DFT results

Compound; Space group; Method; Unit cell volume [Å³]; Number of atoms in the cell
CsInSe2; No. 119; SG4; 257.1; 8
Fe2P-type Pt2Ge; No. 189; vdW-DF3-opt2; 140.0; 9